r²SCAN run on Ac3Al2S7 (P63) finished: maximum local moment m_max = 0.15 μ_B, net magnetization = 0.00 T, Fermi-level spin polarization magnitude = 0.0 %
PBEsol run on tetragonal WTaGe2Si2 (No. 99) (remark: doubtful) finished: c-axis Drude plasma frequency = 2.280 eV, bulk resistivity × MFP, c direction = 59.05 10⁻¹⁶ Ω m²
PBE+D3(BJ) run on TiS2, two-dimensional crystal, 180°-twisted bilayer, S-on-Ti stacking (remark: doubtful) finished: density of states within about 0.2 eV of the Fermi energy = 0.141 states/eV per atom
r²SCAN+rVV10 run on trigonal ordered CrSeBr0.5Cl0.5 (No. 156) finished: magnetic moment per atom = 1.00 μB/atom
PBEsol run on NbRuRhGa (P4mm) (remark: without LO-TO splitting) finished: top zone-centre optical mode = 238 cm^-1
r²SCAN+rVV10 run on trigonal AgCu5I6 (No. 156) finished: crystal density = 6.07 g/cm³, cohesive energy (E_coh) = 2.88 eV per atom
r²SCAN+rVV10 run on Tl2HgTe4 (I-4) finished: bulk modulus B_0 = 27 GPa
r²SCAN run on Na4SiSe4 (P-421c) finished: bulk modulus B_0 = 22 GPa
at 0 K, r²SCAN+rVV10 run on orthorhombic LiLaGeS4 (No. 40) finished: largest linear electro-optic coefficient at constant strain = 3.85 pm/V, maximum n³r (clamped) = 50.4 pm/V, clamped n³r/ε in the optimal direction (ε parallel to the applied field) = 4.30 pm/V
PBE run on EuO(OH) (R-3m) finished: maximum local moment m_max = 5.98 μ_B, net magnetization = 1.25 T, Fermi-level spin polarization magnitude = 100 %, min(E_non-FM) − E_FM = 0.0 meV per magnetic atom
PBE run on La2Mn2O3Se2 (I4/mmm) finished: magnetic moment per atom = 0.00 μB/atom
r²SCAN+rVV10 run on cubic LiH (No. 225) finished: magnetic moment per atom = 0.00 μB/atom